r2SCAN run on HoPtSn (space group No. 189) finished: mass density = 12.41 g/cm³, formation energy with respect to competing phases = -154 meV per atom, DOS(E_F) = 0.28 per eV per atom
r2SCAN run on FeSb2O6 (space group P42/mnm) finished: mass density = 6.36 g/cm³, formation energy with respect to competing phases = 9 meV per atom, cohesive energy E_c = 4.53 eV atom⁻¹, DOS(E_F) = 0.18 per eV per atom
r2SCAN+rVV10 run on MgV₂O₃ (space group No. 12) finished: mass density = 5.03 g/cm³, cohesive energy E_c = 5.88 eV atom⁻¹
r2SCAN run on Ag2CdO4 (space group I41/a) finished: mass density = 7.52 g/cm³, formation energy with respect to competing phases = -17 meV per atom, cohesive energy E_c = 3.05 eV atom⁻¹
PBE run on δ′-Ti₂N (space group No. 141) finished: mass density = 4.78 g/cm³, formation energy with respect to competing phases = 15 meV per atom, cohesive energy E_c = 6.59 eV atom⁻¹, DOS(E_F) = 0.42 per eV per atom [measured: Ti2N (P42/mnm): density = 4.913 g/cm³ (X-ray density)]
r2SCAN run on Na2SiSe3 (space group Cmc21) finished: mass density = 3.10 g/cm³, formation energy with respect to competing phases = 39 meV per atom, cohesive energy E_c = 3.38 eV atom⁻¹
r2SCAN run on LiDyIn₂F₆ (space group No. 160) finished: mass density = 5.42 g/cm³
r2SCAN+rVV10 run on MgZr(PO4)2·4H2O (space group P-1) finished: mass density = 2.73 g/cm³, formation energy with respect to competing phases = -10 meV per atom, cohesive energy E_c = 4.87 eV atom⁻¹
r2SCAN+D4 run on ordered BiI₀.₅Br₀.₅ (space group No. 12) finished: mass density = 6.66 g/cm³, formation energy with respect to competing phases = 17 meV per atom
r2SCAN+rVV10 run on demicheleite-(Cl) (BiSCl) (space group No. 62) finished: mass density = 6.10 g/cm³, formation energy with respect to competing phases = -41 meV per atom, cohesive energy E_c = 3.15 eV atom⁻¹ [measured: density = 6.04 g/cm³ (298 K, X-ray)]
r2SCAN+rVV10 run on Na₂OsTaO₆ (space group No. 12) finished: mass density = 7.51 g/cm³, formation energy with respect to competing phases = 13 meV per atom, cohesive energy E_c = 5.82 eV atom⁻¹, DOS(E_F) = 0.06 per eV per atom
r2SCAN run on Lu3CuO5 (space group R3m) finished: mass density = 8.94 g/cm³, formation energy with respect to competing phases = 111 meV per atom, cohesive energy E_c = 6.64 eV atom⁻¹
r2SCAN run on Li₂MgSiO₄ (space group No. 31) finished: mass density = 2.68 g/cm³, formation energy with respect to competing phases = -21 meV per atom, cohesive energy E_c = 5.43 eV atom⁻¹
r2SCAN run on VOF (space group No. 33) finished: mass density = 4.44 g/cm³, formation energy with respect to competing phases = 61 meV per atom, cohesive energy E_c = 5.71 eV atom⁻¹ [measured: VOF (rutile, P42/mnm): density = 4.46 g/cm³ (directly observed density)]
PBE run on L12 FeNi₃ finished: mass density = 8.65 g/cm³, formation energy with respect to competing phases = -56 meV per atom, cohesive energy E_c = 4.89 eV atom⁻¹, DOS(E_F) = 0.80 per eV per atom
PBE run on Pa₃O₆Cl (space group No. 166) finished: mass density = 8.96 g/cm³, formation energy with respect to competing phases = 18 meV per atom, cohesive energy E_c = 7.46 eV atom⁻¹, DOS(E_F) = 1.02 per eV per atom
r2SCAN run on AcNiF₇ (space group No. 4) finished: mass density = 5.31 g/cm³, formation energy with respect to competing phases = -62 meV per atom, cohesive energy E_c = 4.56 eV atom⁻¹
r2SCAN run on TlSCN (space group No. 57) finished: mass density = 5.02 g/cm³, formation energy with respect to competing phases = 165 meV per atom, cohesive energy E_c = 4.37 eV atom⁻¹ [measured: density = 4.9 g/cm³ (orthorhombic, 293 K)]
r2SCAN+D4 run on Si₂H₃ClF₄ (space group No. 160) finished: mass density = 1.52 g/cm³, formation energy with respect to competing phases = 31 meV per atom
r2SCAN run on Cs2KTl2F5 (space group P42/m) finished: mass density = 5.76 g/cm³, formation energy with respect to competing phases = 37 meV per atom, cohesive energy E_c = 3.52 eV atom⁻¹
r2SCAN run on TmPtP (space group No. 187) finished: mass density = 11.92 g/cm³, DOS(E_F) = 0.33 per eV per atom
r2SCAN run on TlSbF₆ (space group No. 148) finished: mass density = 5.66 g/cm³, formation energy with respect to competing phases = -169 meV per atom, cohesive energy E_c = 3.71 eV atom⁻¹
r2SCAN run on Rh₃In₂Se₂ (space group No. 166) finished: mass density = 8.80 g/cm³, formation energy with respect to competing phases = 7 meV per atom, cohesive energy E_c = 4.26 eV atom⁻¹, DOS(E_F) = 0.48 per eV per atom
r2SCAN run on AgPb2ReO6 (space group P-1) finished: mass density = 7.43 g/cm³, formation energy with respect to competing phases = 6 meV per atom, cohesive energy E_c = 4.67 eV atom⁻¹
r2SCAN run on LaGdO₃ (space group No. 161) finished: mass density = 7.03 g/cm³, formation energy with respect to competing phases = 38 meV per atom, cohesive energy E_c = 6.96 eV atom⁻¹
r2SCAN run on K₄BaSi₃O₉ (space group No. 40) finished: mass density = 3.20 g/cm³, formation energy with respect to competing phases = -5 meV per atom, cohesive energy E_c = 5.40 eV atom⁻¹
r2SCAN+rVV10 run on K₂AgCl₃ (space group No. 194) finished: mass density = 2.79 g/cm³, formation energy with respect to competing phases = 92 meV per atom, cohesive energy E_c = 3.15 eV atom⁻¹
r2SCAN run on RbKZrF6 (space group R3) finished: mass density = 2.90 g/cm³, cohesive energy E_c = 5.04 eV atom⁻¹
r2SCAN run on LaZn5 (space group P6/mmm) finished: mass density = 7.22 g/cm³, formation energy with respect to competing phases = 1 meV per atom, cohesive energy E_c = 2.23 eV atom⁻¹, DOS(E_F) = 0.34 per eV per atom
r2SCAN run on K₂CuPd₂O₄ (space group No. 8) finished: mass density = 5.72 g/cm³, formation energy with respect to competing phases = 58 meV per atom, cohesive energy E_c = 3.73 eV atom⁻¹
r2SCAN+U run on Rb₂FeTiO₄ (space group No. 36) finished: mass density = 3.80 g/cm³, formation energy with respect to competing phases = 24 meV per atom
r2SCAN+rVV10 run on LiOH (space group P4/nmm) finished: mass density = 1.56 g/cm³, formation energy with respect to competing phases = 7 meV per atom, cohesive energy E_c = 3.93 eV atom⁻¹ [measured: density = 1.46 g/cm³ (tetragonal, 298 K), cohesive energy = 1111.1 kJ/mol (standard enthalpy of atomisation at 298 K)]